First-principles data

formula	symmetry	system	functional	remark	c-axis κ_lat at 300 K [W m⁻¹ K⁻¹]
2H-LiNbS2	P63/mmc	-1.5% uniaxial strain along [0001]	GGA-PBEsol	doubtful	5.081